monoclinic AcNaSb$_{2}$ [No. 11] (element: Sb) was studied in DFT (r2SCAN), where its mean screening shift of the Sb 3d5/2 core level equals 0.24 eV.